Simulation summary

crystal	space group	case	theory	remark	result
Ca3LaAu2	Pmc21	-	r2SCAN	-	daylight through a 10 nm film 40 %; width of hyperbolic range 0.00 eV; mean interband ε2 from 800 to 2500 nm 40
PbIn₂Cl₄	Pbam	-	r2SCAN+rVV10	-	energy of formation -1.1 eV per atom
Na₂CaZnBi₂	Pmc2₁	-	HSE06	-	calculated band gap with spin-orbit coupling 0.00 eV
SrHf(BO3)2	R-3	-	r2SCAN	-	energy of formation -3.2 eV per atom
Cs3Ir2H9	P63/mmc	-	r2SCAN shifted to the HSE06 gap	-	onset of direct absorption at 1 per μm 3.62 eV; calculated onset above band gap 0.11 eV; onset of direct absorption at 10 per μm 4.15 eV; direct absorption at 589 nm 0.00 per μm; efficiency of an ideal solar cell 0.5 μm thick by direct absorption 0.8 %
Na3Rh(NO2)6	R-3m	-	r2SCAN shifted to the HSE06 gap	-	onset of direct absorption at 1 per μm 4.45 eV; calculated onset above band gap 0.03 eV; onset of direct absorption at 10 per μm 4.75 eV; direct absorption at 589 nm 0.00 per μm; efficiency of an ideal solar cell 0.5 μm thick by direct absorption 0.0 %
Ca₆HfO₈	Fm3̄m	-	Boltzmann equation in r2SCAN	-	share of the lattice thermal conductivity that is tunnelling between modes in r2SCAN at 300 K 4.75 %; ratio of the best direction's lattice thermal conductivity to the worst's at 300 K by the Boltzmann equation in r2SCAN 1.00; lattice thermal conductivity in its worst direction at 300 K by the Boltzmann equation in r2SCAN 7.53 W/(m K); mean width of the phonons, as a share of their frequency, in r2SCAN at 300 K 1.8 %; mean lattice thermal conductivity at 300 K by the Boltzmann equation in r2SCAN 7.53 W/(m K)
BaAg₂Al₃	C2/m	-	r2SCAN	-	nearest neighbours (Ag–Al) 2.60 Å; nearest neighbours (Ba–Ag) 3.49 Å
Ca₃ReO₆	P2₁/c	-	r2SCAN shifted to the HSE06 gap	-	refractive index at long wavelengths 2.47; electronic permittivity 6.08; birefringence at long wavelengths 0.456; birefringence at 589 nm 0.521; onset of direct absorption at 1 per μm 1.33 eV
a-Nb₀.₆Hf₀.₃₃Te₀.₀₇O₂.₃	-	-	r2SCAN with HSE06's shift	a learned potential made the glass	calculated Tauc gap 4.213 eV; refractive index at 633 nm 2.159
NiIr₂	C2/m	-	r2SCAN	-	volume 13 Å³ per atom
InSn2Bi	I-42d	-	r2SCAN+rVV10	-	interband ε2 (0.5 eV) 8.6; interband ε2 (0.75 eV) 29; interband ε2 (1 eV) 26; interband ε2 (1.25 eV) 20; interband ε2 (1.5 eV) 14; interband ε2 (2 eV) 16
TiSi₂O₆ (110) surface	C2/c	-	r2SCAN	-	surface ionization energy 7.8 eV
TiV2Mn3	P4/mmm	-	r2SCAN	doubtful; without LO-TO splitting	top optical phonon 272 cm⁻¹
Cu(110) contact to monolayer MoTe₂	-	-	r2SCAN+rVV10 with HSE06 band edges	this method failed a lab check: a barrier's change between two contacts, against spectra	electron barrier 0.492 eV; hole barrier 0.884 eV
KTl₂TaSe₄	I4̄2m	-	r2SCAN+rVV10	-	energy above hull 0.0 meV/atom; cohesive energy 3.99 eV/atom; density 6.39 g/cm³; formation energy with spin-orbit coupling -0.855 eV/atom
Li₃SrP₂	C2/m	-	r2SCAN	-	energy above hull 11 meV/atom; cohesive energy 3.18 eV/atom; density 2.58 g/cm³
Hf₂PtAl₃	P6₃/mmc	-	r2SCAN	-	electrons per atom (filled shells, Hf 5d) 3.1; band centre from the Fermi level (filled shells, Hf 5d) -1.92 eV; electrons per atom (filled shells, Pt 5d) 8.9; band centre from the Fermi level (filled shells, Pt 5d) -4.30 eV; electrons per atom (filled shells, Al 3p) 2.4; band centre from the Fermi level (filled shells, Al 3p) -3.73 eV
Ti₂RuRh₉	P4/mmm	-	r2SCAN	-	nearest neighbours (Ti–Rh) 2.66 Å; nearest neighbours (Rh–Rh) 2.67 Å; nearest neighbours (Ru–Rh) 2.67 Å
SrMgGe₂	Pnma	-	r2SCAN	-	mean Bader basin volume (Sr) 20.4 Å³; mean Bader basin volume (Mg) 7.7 Å³; mean Bader basin volume (Ge) 34.0 Å³
MnO (manganous oxide)	R3̄m	-3.6% (0001) biaxial strain	PBEsol	doubtful	mean in-plane stress, positive in tension -10.07 GPa
Y₄ScSb₅	I4/m	-	r2SCAN+rVV10	metallic, and in good metals electrons carry most of the heat	bulk over shear modulus 1.64; longitudinal sound speed 4.54 km/s; transverse sound speed 2.63 km/s; mean sound speed 2.92 km/s; Debye temperature 284 K; minimum lattice thermal conductivity 0.58 W/(m K)
Ag2HgSnTe2S2	Fmm2	-	r2SCAN+rVV10	has imaginary modes; may be too low, without LO-TO splitting	highest phonon frequency 313 cm-1
Cs2LiCl3	C2/c	-	HSE06	-	calculated least direct gap 6.47 eV; calculated band gap with spin-orbit coupling 6.45 eV